When F5NaSn (C2/c) is calculated with derived from the RPA on formation and cohesion (on r2SCAN's orbitals), the formation energy per fluorine atom in the random phase approximation is -3.88 eV. When Cd3F4Se (Cc) is calculated with r²SCAN, the E_form is -2.01 eV/atom. We ran r2SCAN+rVV10 on a neutral vacant P site in ordered InAs0.5P0.5 (P-4m2) (phosphorus-rich environment) and found that its energy of formation is 2.95 eV. We ran r²SCAN on Mn2ZrO6 (Pbcn) and found that its G-modulus is 125 GPa and its Young's modulus is 317 GPa.